Simulation summary

| Formula | Symmetry | System | Functional | Remark | Result |
|---|---|---|---|---|---|
| thortveitite-type Sc₂Ge₂O₇ | C2/m, monoclinic | (110) surface plane | r2SCAN+rVV10 | - | surface ionization energy 7.71 eV |
| Y₄GaGeTe₂ | P2/m, monoclinic | - | r2SCAN+rVV10 | - | absorption of a small sphere in water (400 to 700 nm) 16 μm²/μm³; absorption of a small sphere in water (700 to 1350 nm) 9.8 μm²/μm³ |
| La₂In₃Sn₃ | Pmmm, orthorhombic | - | r²SCAN | - | electrons per atom (filled shells, In 5p) 1.8; band centre from the Fermi level (filled shells, In 5p) -2.82 eV; electrons per atom (filled shells, Sn 5s) 1.4; band centre from the Fermi level (filled shells, Sn 5s) -6.98 eV; electrons per atom (filled shells, Sn 5p) 2.4; band centre from the Fermi level (filled shells, Sn 5p) -2.49 eV |
| SrNi2Cd | R-3m | - | r2SCAN+rVV10 | doubtful | mean Fermi velocity 4.918 10⁵ m/s |